[r2SCAN+U] Rb2CrO3 (C2/c): principal EFG component V_zz at the Rb site = 6.27 ×10²¹ V/m², EFG asymmetry parameter η at the Rb site = 0.45, magnitude of the Rb quadrupole coupling constant = 20.2 MHz, highest Rb NQR frequency = 10.5 MHz, principal EFG component V_zz at the Cr site = -5.10 ×10²¹ V/m², EFG asymmetry parameter η at the Cr site = 0.40
[r²SCAN] Ga2Al5 (C2/m): net magnetic moment μ = 0.00 Bohr magnetons per atom
[r²SCAN] Hf2RuSi2 (Immm): formation enthalpy = -0.90 eV per atom
[HSE06] Ca2DyUO6 (R3) (remark: 4f moments left out): largest unsigned sphere-projected magnetic moment among uranium sites = 0.88 Bohr magnetons
[PBEsol] Y4AsP2Se (P2/m): min. optical phonon freq. at Γ (imag. as negative) = 102.1 cm^-1
[r2SCAN+rVV10] Bi7Te5 (P-3m1): atomic volume = 34.6 Å3/atom
[r2SCAN+rVV10] R-3m Bi(01-12) on Fm-3m CaSe(100) (remark: this method failed a lab check: work of separation): interfacial work of separation = 0.420 J/m^2
[PBEsol] ordered Ta0.5Nb0.5Zn3 (P4/mmm): N(E) within ~0.2 eV of E_F = 0.334 states/eV per atom, G_Hill = 83.66 GPa, Hill-averaged Young's modulus = 210.4 GPa, elastic stiffness constant C11 = 223.9 GPa, elastic stiffness constant C12 = 104.9 GPa, elastic stiffness constant C13 = 104.1 GPa
[vdW-DF-cx] paraelectric antimony sulfoiodide: elastic stiffness constant C33 = 33.7 GPa, elastic stiffness constant C44 = 26.0 GPa
[r²SCAN] LaCu3S3 (P-31m), at 300 K: κ_L,a = 1.6 W/(m K), lattice thermal conductivity along the b axis = 1.6 W/(m K), lattice thermal conductivity along [001] = 1.4 W/(m K)
[r²SCAN] C14 WFe2, Nb in dilute solid solution (remark: it replaces W): dissolution energy at saturation = -0.18 eV, solute misfit volume = 2.8 Å³ per solute atom
[HSE06] Mg6HfS8 (Fm-3m): calculated direct band gap = 3.40 eV
[B3LYP] CI4 (I-42m), -1.6% uniaxial strain along [110]: calculated lowest direct band-gap energy E_dir = 2.424 eV
[r2SCAN with HSE06 band edges] silver zinc tin sulfide (Ag2ZnSnS4) (I-4), Sn antisite on the Zn site (remark: further charges may be stable): (2+/+) defect level above the top of the valence band = 0.90 eV, (2+/+) defect level below the bottom of the conduction band = 0.73 eV, (+/0) defect level above the top of the valence band = 1.02 eV, donor ionization energy (+/0) = 0.61 eV
[r2SCAN+rVV10] Rb4KTl3Br8 (R-3m): splitting of the top two valence bands = 0.00 eV
[r²SCAN] Ga9SnBi2 (P4/mmm): calculated VBM–CBM gap = 0.00 eV